Crystal  Space group  System  Theory  Remark  Result
half-Heusler AuDyPb  -  -  HSE06 hybrid DFT  -  σ/τ (undoped, 300 K) 0.99 ×10¹⁸ per Ω m s; σ/τ (undoped, 600 K) 5.1 ×10¹⁸ per Ω m s; σ/τ (undoped, 900 K) 11 ×10¹⁸ per Ω m s
AlIn₂Se₄  I4̄2m  -  r²SCAN+rVV10  -  plasma energy ħω_p 3.04 eV; v_F,rms 5.44 ×10⁵ m/s; λ × ρ_0 31.3 ×10⁻¹⁶ Ω m²; minimum unscreened plasma frequency 1.96 eV; maximum plasma energy ħω_p 3.46 eV; product of resistivity and electron mean free path along the most favourable axis 26.1 ×10⁻¹⁶ Ω m²
Pt2Cu3  R-3m  -2.4% biaxial strain in the (0001) plane  MEAM (force field)  without LO-TO splitting  highest optical phonon frequency at Γ 185 cm-1
C₁₆H₂₆Cu₂N₄O₁₂  P1̄  -  r²SCAN+rVV10  -  energy above the hull (EAH) 198 meV atom⁻¹; crystal binding energy relative to isolated atoms 4.58 eV atom⁻¹; ρ_calc 1.85 g/cc
Ba₃O₉Ru₂Zn  P3̄m1  at 600 K  r2SCAN meta-GGA  -  cutoff frequency for 50% of the phonon heat transport in 100 nm grains 81 cm-1; cutoff frequency for 90% of the phonon heat transport in 100 nm grains 306 cm-1
Tb3CuSnS7  P63  Sn on Tb's site  DD-RSH-CAM  further charges may be stable; 4f levels left out  (+/-) CTL above the VBM 0.93 eV; (+/-) CTL below the CBM 2.03 eV
C₃Hf₄Sn  P6₃/mmc  -  r2SCAN meta-GGA  -  Hf 5d orbital occupancy per atom 2.9; Sn 5s orbital occupancy per atom 1.4; occupied Sn 5s band centre relative to E_F -7.91 eV; Sn 5p orbital occupancy per atom 2.8; occupied Sn 5p band centre relative to E_F -3.43 eV; C 2p orbital occupancy per atom 3.3
manganese disilicide  Fddd  -  PBEsol+DMFT at 600 K with a fixed double counting, paramagnetic  -  band gap of the paramagnetic state from DMFT 0.0 eV; DMFT mass enhancement 1.85; DMFT electronic specific heat coefficient per formula unit 13.4 mJ/(mol K²); largest single-axis instantaneous local moment from dynamical mean-field theory 1.93 μB; maximum single-axis long-lived local moment of the paramagnetic phase from DMFT 0.65 μB